Within Stillinger-Weber (force field), ordered Cd₀.₂Hg₀.₄Zn₀.₄Te in C2 is found to have a unit cell volume (20 atoms) of 630.3 Å³.
MgLa₂Al₇ in P4̄m2 was studied in r2SCAN meta-GGA, where its unit cell volume equals 218.3 Å³ and its number of atoms in the cell equals 10.
AlGa3O6 in Cm was studied in PET-OMAD-S (machine-learned potential), where its unit cell volume equals 204.6 Å³ and its number of formula units Z equals 2.
Mn2MoSeTe5 in Cm was studied in r2SCAN+rVV10 (remark: doubtful), where its unit cell volume (18 atoms) equals 466.2 Å³ and its volume per atom equals 25.90 Å³.
BaTiO3 in P63mc was studied in r2SCAN meta-GGA, where its cell volume V (Z = 4) equals 273.2 Å³.
Within HSE06+D3, GdBrCl in R3m is found to have a conventional cell volume (hexagonal axes, Z = 3) of 240.4 Å³.
PuRhIn in P-62m was studied in HSE06 hybrid DFT (remark: not the ground state), where its cell volume V equals 196.8 Å³ and its number of atoms in the cell equals 9.
Within HSE06 hybrid DFT, Nb₂WZn in P4/mmm is found to have a cell volume V of 65.83 Å³, a number of formula units Z of 1 and a volume per atom of 16.46 Å³.